Computed values

## tetragonal YAu9 [P4/m, no. 83]
r2SCAN meta-GGA results
cell volume: 184.5 Å³
number of formula units Z: 1

## Ca4SiBr4 [P-43m]
PET-OMAD-S (machine-learned potential) results
volume of the conventional unit cell (9 atoms): 309.8 Å³
volume per atom: 34.43 Å³